crystal  space group  case  functional  result
Sc₂CoGa  No. 123  -  r²SCAN  density of states within about 0.2 eV of the Fermi energy 0.460 states/eV per atom; mean carrier speed at the Fermi energy 4.406 10⁵ m/s; degree of spin polarisation around EF 15.94 %; G_Hill 53.40 GPa; VRH Young's modulus 134.0 GPa; C11 142.0 GPa
TaCoNiSi3  R3m  (11-20) surface, 3.9 Å film  LDA  density of states within about 0.2 eV of the Fermi energy 0.570 states/eV per atom